DFT results

Compound & Space group & Functional & Result \\
\hline
thenardite (Na2SO4) & Fddd & PBEsol & unit cell volume 710.8 Å³; number of atoms in the cell 56; volume per atom 12.69 Å³ \\
SiGe & No. 187 & LDA & unit cell volume 83.67 Å³; number of formula units Z 2; volume per atom 20.92 Å³ \\
Sr$_{2}$CuO$_{2}$I & No. 166 & r²SCAN & unit-cell volume (hexagonal axes) 430.9 Å³; number of formula units Z 3; volume per atom 23.94 Å³ \\
V$_{2}$O$_{5}$ & No. 129 & r2SCAN+rVV10 & cell volume (14 atoms) 175.4 Å³ \\
Pt$_{5}$Cd & No. 65 & r²SCAN & cell volume (12 atoms) 189.4 Å³ \\
HfPtPb & No. 63 & r2SCAN+rVV10 & conventional cell volume 267.6 Å³; number of formula units Z 4 \\
TaHf$_{4}$C$_{2}$N$_{3}$ & No. 166 & PBEsol & unit-cell volume (hexagonal axes, 30 atoms) 342.7 Å³ \\
MgMo$_{5}$S$_{8}$ & No. 216 & r2SCAN+SOC & unit-cell volume (56 atoms) 1037 Å³ \\
WTiO$_{4}$ & No. 65 & PBEsol & unit cell volume 129.2 Å³; number of atoms in the cell 12 \\
PtNi2Cu2Al5 & P4mm & HSE06 & volume of the unit cell 128.8 Å³; number of atoms in the cell 10 \\
Pb$_{3}$SnS$_{4}$ & No. 123 & PBEsol & unit cell volume (Z = 1) 200.8 Å³ \\
SrSc2In3 & P4/mmm & PBEsol & unit-cell volume 148.1 Å³; number of formula units Z 1 \\
La3Ga & Cmcm & PBE & conventional cell volume (Z = 4) 518.7 Å³ \\
Cu2SnSiAs4 & I-42m & HISS & conventional cell volume 348.8 Å³; number of formula units Z 2 \\
MnGa$_{2}$Al$_{2}$ & No. 224 & r²SCAN & unit cell volume (10 atoms) 174.6 Å³ \\
ScMo2 & Fd-3m & r²SCAN & unit cell volume (24 atoms) 434.6 Å³; volume per atom 18.11 Å³ \\